DFT results

WCo(11-20) in R-3m, 6.7 Å slab | PBEsol+DMFT | linear specific heat coefficient γ 13.442 mJ/(mol K²)
PdAuCuIn in P-1 | PBEsol+DMFT | linear specific heat coefficient γ 3.416 mJ/(mol K²)
Nb2InO6 in C2/m, at 8 GPa | PBEsol+DMFT | linear specific heat coefficient γ 15.471 mJ/(mol K²)
Co3Al2B2(100) in Cmmm, 5.8 Å slab | PBEsol+DMFT | linear specific heat coefficient γ 29.470 mJ/(mol K²)
ZrV2WN2 in P4mm | PBEsol+DMFT | linear specific heat coefficient γ 10.392 mJ/(mol K²)
FeCo7 in Fm-3m, -2% (001) biaxial strain | PBEsol+DMFT | linear specific heat coefficient γ 94.80 mJ/(mol K²)
TiVInC in P-6m2 | PBEsol+DMFT | linear specific heat coefficient γ 8.068 mJ/(mol K²)
Co7Ag in Fm-3m | PBEsol+DMFT | linear specific heat coefficient γ 242.00 mJ/(mol K²)
RuAl2 in I4/mmm, uniaxially strained by -0.5% along [001] | PBEsol+DMFT | linear specific heat coefficient γ 0.696 mJ/(mol K²)
Cr2MoVN4 in P-6m2 | PBEsol+DMFT | linear specific heat coefficient γ 15.160 mJ/(mol K²)
Hf2WPd in Cmmm | PBEsol+DMFT | linear specific heat coefficient γ 6.640 mJ/(mol K²)
LaY2Co2B2P3 in I4/mmm | PBEsol+DMFT | linear specific heat coefficient γ 8.77 mJ/(mol K²)